Calculations on Ta4Fe4Si7 (I4/mmm) with DFT-r2SCAN yield a cell volume V (Z = 4) of 784.2 Å³.

Calculations on Pd5GeSb (P4/mmm) with r²SCAN+rVV10 yield a cell volume (7 atoms) of 112.1 Å³ and a volume per atom of 16.02 Å³.